First-principles data

Co3IrNi (Cm) was studied in r2SCAN+rVV10, where its volume of the unit cell equals 116.4 Å³ and its number of atoms in the cell equals 10.

Within r2SCAN+rVV10, boron phosphide (BP) (R3m) is found to have a volume of the unit cell (hexagonal axes) of 209.2 Å³ and a number of atoms in the cell of 18.

Au6SbSn (I4/mmm) was studied in r2SCAN meta-GGA, where its volume of the unit cell (16 atoms) equals 312.3 Å³ and its volume per atom equals 19.52 Å³.

K4O10P2U (P4_2/nmc) was studied in r2SCAN meta-GGA, where its volume of the unit cell (34 atoms) equals 564.1 Å³ and its volume per atom equals 16.59 Å³.

PbSSeZn (Pmm2) was studied in GGA-PBEsol, where its volume of the unit cell (4 atoms) equals 99.73 Å³.

Within GGA-PBEsol, NbAl (Fd-3m) is found to have a volume of the unit cell of 261.7 Å³ and a number of atoms in the cell of 16.

N3NiTh4 (Cmcm) was studied in r2SCAN meta-GGA, where its volume of the unit cell (Z = 4) equals 581.1 Å³.

Within r2SCAN meta-GGA, AlGa2InP4 (Cm) is found to have a volume of the unit cell of 345.8 Å³ and a number of formula units Z of 2.

Co4CuPd3 (Immm) was studied in MACE-MPA-0 (machine-learned potential), where its volume of the unit cell equals 207.3 Å³, its number of atoms in the cell equals 16 and its volume per atom equals 12.95 Å³.

Within r2SCAN+rVV10, ClSeTi (P2_1/m) is found to have a volume of the unit cell of 131.3 Å³ and a number of atoms in the cell of 6.

Within PBE+D3(BJ), SSb4Se5 (Pmn2_1) is found to have a volume of the unit cell of 520.8 Å³ and a number of atoms in the cell of 20.

Au2Cu (I4/mmm) was studied in TM, where its volume of the unit cell (6 atoms) equals 91.10 Å³.

Within GGA-PBEsol, AlBiO4 (P3221) is found to have a volume of the unit cell (18 atoms) of 275.9 Å³.

Within r2SCAN meta-GGA, YbAu3Ga7 (R-3c) is found to have a volume of the unit cell (hexagonal axes, Z = 6) of 1206 Å³.

Within DFT-LDA, NbW4 (C2/m) is found to have a volume of the unit cell (10 atoms) of 157.5 Å³ and a volume per atom of 15.75 Å³.

FePtCu2 (I-4m2) was studied in GGA-PBEsol, where its volume of the unit cell equals 99.54 Å³, its number of formula units Z equals 2 and its volume per atom equals 12.44 Å³.